Crystal & Space group & Method & Result \\
\hline
MoNb$_{2}$Ti$_{6}$ & P-3m1 & DFT (r2SCAN) & interband ε2 (0.5 eV) 131; interband ε2 (0.75 eV) 54; interband ε2 (1 eV) 33; interband ε2 (1.25 eV) 27; interband ε2 (1.5 eV) 22; interband ε2 (2 eV) 17 \\
ReTl$_{3}$ClF$_{6}$ & P4/mbm & DFT (r2SCAN) & electrons per atom (filled shells, Tl 6s) 1.9; band centre from the valence band top (filled shells, Tl 6s) -4.00 eV; electrons per atom (filled shells, Tl 6p) 0.4; band centre from the valence band top (filled shells, Tl 6p) -4.41 eV; electrons per atom (filled shells, Re 5d) 4.4; band centre from the valence band top (filled shells, Re 5d) -3.43 eV \\